First-principles data

[r2SCAN+rVV10 with HSE06 band edges] Ca5MgTe6 (C2/m, monoclinic), V(Mg) defect: (-1/-2) double acceptor level above the valence band = 0.40 eV, (-1/-2) double acceptor level below the conduction band = 1.97 eV
[HSE06] ZnInGaO4 (R3m), In on Zn's site (remark: further charges may be stable): (+1/0) donor level above the valence band = 3.00 eV, donor ionization energy (+1/0) = 0.03 eV
[HSE06] Lu(SeO3)F (P2_1/m, monoclinic), H(i) defect: (+1/0) donor level above the valence band = 2.96 eV, donor ionization energy (+1/0) = 2.45 eV, acceptor ionization energy (0/-1) = 3.24 eV, (0/-1) acceptor level below the conduction band = 2.18 eV
[HSE06] ZnBeSe2 (I-42d), interstitial H: (+1/-1) transition level above the valence band = 1.70 eV, (+1/-1) transition level below the conduction band = 1.91 eV
[r2SCAN with HSE06 band edges] Ba5Si2N6 (P2_12_12_1, orthorhombic), N(Si) defect, site 4a at 0.19 0.38 0.15: (+1/-1) transition level above the valence band = 1.34 eV, (+1/-1) transition level below the conduction band = 1.13 eV, (-1/-3) transition level above the valence band = 2.22 eV
[r2SCAN with HSE06 band edges] LiPrO2 (P2_1/c, monoclinic), O(i) defect (remark: further charges may be stable; 4f levels left out): (0/-2) transition level above the valence band = 2.45 eV, (0/-2) transition level below the conduction band = 2.51 eV
[HSE06] emplectite (BiCuS2), H(i) defect: (+1/-1) transition level above the valence band = 0.81 eV, (+1/-1) transition level below the conduction band = 0.49 eV
[r2SCAN+rVV10 with HSE06 band edges] spinel CdSc2Se4, Sc(Cd) defect: (+1/0) donor level above the valence band = 1.34 eV, donor ionization energy (+1/0) = 0.01 eV
[DD-RSH-CAM] tungstenite (WS2) (P6_3/mmc, hexagonal), Bi(S) defect: acceptor ionization energy (0/-1) = 0.30 eV, (0/-1) acceptor level below the conduction band = 1.32 eV
[HSE06] rhombohedral YOF, Mo(i) defect (remark: further charges may be stable): (+3/+2) triple donor level above the valence band = 2.20 eV, (+3/+2) triple donor level below the conduction band = 4.44 eV, (+2/+1) double donor level above the valence band = 4.14 eV, (+2/+1) double donor level below the conduction band = 2.51 eV, (+1/0) donor level above the valence band = 5.51 eV, donor ionization energy (+1/0) = 1.14 eV
[HSE06] zircon-type ScPO4 (I4_1/amd, tetragonal), Mn(Sc) defect (remark: further charges may be stable): (+1/0) donor level above the valence band = 0.40 eV, donor ionization energy (+1/0) = 6.30 eV, acceptor ionization energy (0/-1) = 1.61 eV, (0/-1) acceptor level below the conduction band = 5.09 eV
[HSE06] La3InO6 (Cmc2_1, orthorhombic), Mg(In) defect: (+1/0) donor level above the valence band = 0.74 eV, donor ionization energy (+1/0) = 3.54 eV, acceptor ionization energy (0/-1) = 0.88 eV, (0/-1) acceptor level below the conduction band = 3.39 eV
[HSE06] CdGeN2 (I-42d, tetragonal), N(Ge) defect: (+1/0) donor level above the valence band = 1.84 eV, donor ionization energy (+1/0) = 0.18 eV
[r2SCAN with HSE06 band edges] chalcopyrite InGaP2 (I-42d, tetragonal), P(Ga) defect: (+2/+1) double donor level above the valence band = 1.05 eV, (+2/+1) double donor level below the conduction band = 0.91 eV, (+1/0) donor level above the valence band = 1.11 eV, donor ionization energy (+1/0) = 0.85 eV, acceptor ionization energy (0/-1) = 1.92 eV, (0/-1) acceptor level below the conduction band = 0.05 eV
[HSE06] TbBi2O4Br (P4/mmm, tetragonal), V(Bi) defect (remark: further charges may be stable; 4f levels left out): (+2/+1) double donor level above the valence band = 0.67 eV, (+2/+1) double donor level below the conduction band = 1.60 eV, (+1/-3) transition level above the valence band = 1.00 eV, (+1/-3) transition level below the conduction band = 1.28 eV
[DD-RSH-CAM] SrCaTeSe (R3m, rhombohedral), V(Se) defect (remark: further charges may be stable): (+2/+1) double donor level above the valence band = 1.21 eV, (+2/+1) double donor level below the conduction band = 1.70 eV, (+1/0) donor level above the valence band = 2.13 eV, donor ionization energy (+1/0) = 0.78 eV
[HSE06] polar orthorhombic HfO2 (Pca2_1, orthorhombic), Sr(Hf)-Sr(Hf) pair: acceptor ionization energy (0/-1) = 0.92 eV, (0/-1) acceptor level below the conduction band = 5.17 eV, (-1/-2) double acceptor level above the valence band = 1.14 eV, (-1/-2) double acceptor level below the conduction band = 4.94 eV, (-2/-4) transition level above the valence band = 1.77 eV, (-2/-4) transition level below the conduction band = 4.32 eV
[r2SCAN with HSE06 band edges] orthorhombic Sr2Si, H(i) defect: (+1/-1) transition level above the valence band = 0.52 eV, (+1/-1) transition level below the conduction band = 0.30 eV
[HSE06] cubic Y2O3, C(i) defect: (+4/+2) transition level above the valence band = 2.43 eV, (+4/+2) transition level below the conduction band = 3.22 eV, (+2/+1) double donor level above the valence band = 3.18 eV, (+2/+1) double donor level below the conduction band = 2.47 eV, (+1/0) donor level above the valence band = 3.70 eV, donor ionization energy (+1/0) = 1.96 eV
[r²SCAN] GaN, H(i)-Al(Ga) pair: (+1/-1) transition level above the valence band = 2.16 eV
[HSE06] InAlP2 (P-4m2), In vacancy: (+3/+1) transition level above the valence band = 0.64 eV, (+3/+1) transition level below the conduction band = 1.63 eV, (+1/-2) transition level above the valence band = 1.08 eV, (+1/-2) transition level below the conduction band = 1.19 eV, (-2/-3) triple acceptor level above the valence band = 1.41 eV, (-2/-3) triple acceptor level below the conduction band = 0.86 eV
[r2SCAN with HSE06 band edges] CaTiTeO6 (P312, trigonal), Li(Ca) defect: acceptor ionization energy (0/-1) = 1.08 eV, (0/-1) acceptor level below the conduction band = 3.21 eV
[HSE06] 3R-MoTe2, Mo(Te) defect, site 3a at 0 0 0.42: (+2/+1) double donor level above the valence band = 0.11 eV, (+2/+1) double donor level below the conduction band = 1.14 eV, (+1/0) donor level above the valence band = 0.29 eV, donor ionization energy (+1/0) = 0.96 eV, acceptor ionization energy (0/-1) = 0.67 eV, (0/-1) acceptor level below the conduction band = 0.58 eV
[DD-RSH-CAM] β-SnB4O7, V(O) defect, site 4b at 0.14 0.73 0.77 (remark: further charges may be stable): (+2/0) transition level above the valence band = 3.12 eV, (+2/0) transition level below the conduction band = 2.78 eV
[r2SCAN with HSE06 band edges] YVO4 (I4_1/amd, tetragonal), Mg(Y) defect: (+1/0) donor level above the valence band = 1.01 eV, donor ionization energy (+1/0) = 3.48 eV, acceptor ionization energy (0/-1) = 1.03 eV, (0/-1) acceptor level below the conduction band = 3.46 eV
[r2SCAN with HSE06 band edges] γ-Y2Si2O7 (P2_1/c, monoclinic), Mg(Y) defect (remark: further charges may be stable): acceptor ionization energy (0/-1) = 1.70 eV, (0/-1) acceptor level below the conduction band = 5.03 eV
[DD-RSH-CAM] orthorhombic LaInO3 (Pnma, orthorhombic), Mg(La) defect: (+1/-1) transition level above the valence band = 1.46 eV, (+1/-1) transition level below the conduction band = 3.82 eV
[r2SCAN with HSE06 band edges] wolframite-type MgWO4, F(O) defect, site 4g at 0.28 0.39 0.06 (remark: further charges may be stable): (+1/0) donor level above the valence band = 3.63 eV, donor ionization energy (+1/0) = 1.21 eV
[r2SCAN+rVV10 with HSE06 band edges] orthorhombic SiS2, Ti(Si) defect: acceptor ionization energy (0/-1) = 2.93 eV, (0/-1) acceptor level below the conduction band = 0.91 eV
[r2SCAN with HSE06 band edges] β-La2WO6, H(i) defect: (+1/-1) transition level above the valence band = 3.55 eV, (+1/-1) transition level below the conduction band = 1.19 eV
[HSE06] MgZrN2 (I4_1/amd, tetragonal), Zr(i) defect (remark: further charges may be stable): (+1/0) donor level above the valence band = 1.60 eV, donor ionization energy (+1/0) = 0.00 eV
[HSE06] Rb4Th2(P2Se6)3 (P-1), Cl on Se's site, site 2i at 0.27 0.03 0.98: (+1/-1) transition level above the valence band = 1.23 eV, (+1/-1) transition level below the conduction band = 1.11 eV